We ran r2SCAN on Al1 Mo1 Ti1 W1 [#216] and found that its lowest Γ-point phonon frequency excluding acoustic modes (imaginary reported as negative) is 134.1 cm⁻¹.